{"compound": "A15 Nb3Sn", "space_group": "Pm-3n", "method": "PBEsol+DMFT", "electronic heat capacity coefficient γ [mJ/(mol K²)]": 21.780, "measured": "Sommerfeld coefficient 54 mJ/(mol K²) (sintered powder, in 52 kG field, extrapolated to 0 K)"}